Gd₂Ru₃Si₅ in #72 by PBE+U → magnetic moment 0.00 μB/formula unit
LiSbO₃ in #52 by HSE → magnetic moment 0.00 μB/formula unit
GaAlSb₂ in #160 by r2SCAN+rVV10 → magnetic moment 0.00 μB/formula unit
Y₂IrSn in #225 by r2SCAN+rVV10 → magnetic moment 0.00 μB/formula unit